Computed values

1. (NH4)2VO(P2O7) (P4bm): r²SCAN+U+rVV10 n-type DOS effective mass 29 m0, conduction band effective density of states Nc at 300 K 3.9e+21 per cm³, energy separation to the next conduction band of the same spin 0.00 eV, hole effective mass mh* 6.0 m0, valence band DOS mass 8.2 m0, hole effective density of states (Nv) at 300 K 5.9e+20 per cm³
2. CuCoCl3 (Cmc21): HSE06+D3(BJ) calculated band gap 2.27 eV
3. Si3CSn2 (Cm), (010) face, d_slab = 7.7 Å: DFT-r2SCAN surface energy σ 1.16 J/m2
4. 4H-carborundum, complex formed by a substitutional scandium impurity at the silicon site and a missing silicon atom: DFT-HSE06 (remark: Sc_Si–v_Si(-3) can rearrange into a lower defect; Sc_Si–v_Si(-4) may not be converged; Sc_Si–v_Si can rearrange into a lower defect) (3-/4-) charge transition level above the VBM 2.96 eV, (3-/4-) charge transition level below the CBM 0.18 eV
5. PtMoTe4 (P-6m2): r²SCAN+rVV10 E_form -0.16 eV per atom
6. Pd7Pt2 (P-31m): DFT-r2SCAN Re(ε) at 633 nm -19, Im(ε) at 633 nm 19
7. Pb3Sn2CdTe6 (C2/m): DFT-HSE06 atomic volume 32.6 Å³/atom
8. NaCu3O2 (Ibam): DFT-r2SCAN hole effective mass along c 0.84 m0, mh* (∥ a) 1.7 m0, hole effective mass along [010] 5.2 m0
9. LaGaSe2 (P2_1), under an applied pressure of 4 GPa: PET-OMAD-S (machine-learned potential) min. optical phonon freq. at Γ (imag. as negative) 34.26 cm-1
10. CuBe (Pm-3m): DFT-r2SCAN Tc with μ* = 0.10 0.27 K, Tc with μ* = 0.16 0.00 K
11. Zr6C2NS3 (C2/m): DFT-r2SCAN imaginary part of the interband dielectric function at 0.5 eV 33, imaginary part of the interband dielectric function at 0.75 eV 29, imaginary part of the interband dielectric function at 1 eV 19, imaginary part of the interband dielectric function at 1.25 eV 14, imaginary part of the interband dielectric function at 1.5 eV 12, imaginary part of the interband dielectric function at 2 eV 8.5
12. Ba3Al2S6 (C2/c): r²SCAN+rVV10 bulk-to-shear modulus ratio 1.89, longitudinal sound velocity 4.26 km/s, S-wave velocity VS 2.37 km/s, average sound velocity 2.64 km/s, Debye characteristic temperature 263 K, theoretical minimum κL 0.56 W/(m K)
13. C14H18Fe (P-1): r²SCAN+rVV10 ΔE_hull 126 meV atom⁻¹, cohesive energy 4.74 eV per atom, density 1.50 g/cm^3
14. Ge5Si (P-62m), (10-11) face, slab thickness 8.8 Å, H-passivated: HSEsol surface IP 5.02 eV
15. MgZrN2 (R-3m): DFT-HSE06 calculated band gap 2.03 eV
16. (NH4)2SrFe(CN)6·2H2O (C2/c): r²SCAN+rVV10 effective mass of electrons 3.60 m0
17. Pd5Ag4 (I4/mmm), (100) face, d_slab = 8.4 Å: DFT-PBEsol vacuum work function 4.71 eV
18. YPd2Si2 (I4/mmm): DFT-r2SCAN net magnetization 0.00 μ_B/atom
19. Hg2Zr4N3 (R-3m): DFT-PBEsol atomic volume 15.4 Å³/atom
20. Rh3Te4 (P6_3/mmc): vdW-DF-cx density 8.99 g/cm^3, formation energy with respect to competing phases 44 meV atom⁻¹, density of states at the Fermi energy 0.56 per eV per atom
21. Sc6Ge2PTe3 (C2/m): DFT-r2SCAN density of states at the Fermi level with spin-orbit coupling 0.25 per eV per atom
22. pucherite (bismuth orthovanadate): r²SCAN+D3(BJ) min. optical phonon freq. at Γ (imag. as negative) 25.42 cm-1, orientationally averaged electronic relative permittivity εr,∞ 5.726, static refractive index n(0) averaged over directions 2.393; vs experiment: refractive index = 2.51 (pucherite, at 671 nm, greatest principal value)
23. TaSbSe4 (C2/m): r²SCAN+rVV10 stiffness coefficient c11 41.6 GPa, stiffness coefficient c12 9.2 GPa, stiffness coefficient c13 28.7 GPa, stiffness coefficient c22 104 GPa, stiffness coefficient c23 24.9 GPa, stiffness coefficient c33 87.5 GPa
24. RbCO2N5 (Cc): DFT-r2SCAN position of the strongest Raman peak 1006 cm-1, percent of the area under the Raman spectrum due to the strongest band 15, scattering efficiency of the strongest Raman line 110 ×10⁻⁹ per cm per sr, Raman scattering efficiency integrated over the whole spectrum 760 ×10⁻⁹ per cm per sr, average electronic dielectric constant 2.42
25. Li4RhH4 (I4/m): DFT-r2SCAN electron occupation of the 4d subshell per rhodium atom 8.7, occupied Rh 4d band center relative to the Fermi level -3.14 eV, electron occupation of the 1s subshell per hydrogen atom 1.4, occupied H 1s band center relative to the Fermi level -6.00 eV
26. Ti2CSb (R-3m): DFT-r2SCAN imaginary part of the interband dielectric function at 3 eV 14, imaginary part of the interband dielectric function at 5 eV 13
27. ordered Mg0.8Zn0.2O (C2/m), magnesium-on-zinc antisite, under the most favorable growth conditions for the defect: r²SCAN with HSE06 band edges (remark: Its formation energy is below zero at every Fermi level, so either the crystal takes up this defect in bulk, or a competing phase that would limit it isn't listed) E_form at the VBM (q = 0) -0.28 eV
28. Ba2NiReO6 (Fm-3m): DFT-r2SCAN E_form -2.31 eV per atom
29. La6SiSb2Te3 (C2/m): r²SCAN+rVV10 mean Bader basin volume V_Bader of La 24.5 Å3, mean Bader basin volume V_Bader of Si 38.5 Å3, mean Bader basin volume V_Bader of Sb 43.6 Å3, mean Bader basin volume V_Bader of Te 43.9 Å3
30. TaNb2Ir3 (P4/mmm): DFT-r2SCAN imaginary part of the interband dielectric function at 3 eV 27, imaginary part of the interband dielectric function at 5 eV 14
31. Rb4Ce3US8 (R-3m): r²SCAN+rVV10 local magnetic moment on Ce 1.01 μ_B, local magnetic moment on U 2.61 μ_B
32. RaAgO2 (P4/mmm): DFT-r2SCAN orbital-resolved DOS at EF for Ag 4d (eV⁻¹ per Ag atom) 0.21, orbital-resolved DOS at EF for Ra 6d (eV⁻¹ per Ra atom) 0.007, orbital-resolved DOS at EF for O 2p (eV⁻¹ per O atom) 0.17